- B4 ZnO, Si_Zn–Cu_Zn center: HSE06 (remark: shallow levels aren't counted) highest stable charge 2 e, lowest stable charge 1 e
- C₂₈H₂₈CuN₁₄ [P-1]: r2SCAN+rVV10 elastic constant (C24) 1.8 GPa, elastic constant (C25) -0.2 GPa, elastic constant (C26) -1.4 GPa, elastic constant (C34) -3.6 GPa, elastic constant (C35) 8.2 GPa, elastic constant (C36) -3.2 GPa
- LaIr₁₂B₆ [R-3m]: r2SCAN mean Bader charge (La) 1.80 e, mean Bader charge (Ir) -0.24 e, mean Bader charge (B) 0.18 e
- Ta₀.₇₅Zr₂.₂₅AlC₂ [P6₃/mmc], disordered solid solution: r2SCAN formation energy -0.81 eV/atom
- CoTi2S4 [Fd-3m]: r2SCAN states at the Fermi level per eV per atom of its element (Co 3d) 0.48, states at the Fermi level per eV per atom of its element (Ti 3d) 1.11, states at the Fermi level per eV per atom of its element (S 3p) 0.036
- Ba2SrO3 [Fddd]: r2SCAN shifted to the HSE06 gap onset of direct absorption at 1 per μm 3.83 eV, calculated onset above band gap 0.16 eV, onset of direct absorption at 10 per μm 4.94 eV, direct absorption at 589 nm 0.00 per μm, efficiency of an ideal solar cell 0.5 μm thick by direct absorption 0.3 %
- MnIr₆In₅ [Cmmm]: r2SCAN+SOC magnetic anisotropy constant 0.84 MJ/m³, magnetic anisotropy energy 1.0 meV per magnetic atom, magnetic anisotropy field 7.4 T, magnetic hardness parameter 3.57, bound on the energy product 17 kJ/m³, spin magnetisation 0.29 T
- GeH₄ [C2/c]: HSE06 calculated smallest direct gap 2.328 eV, median energy of the optical transitions 6.366 eV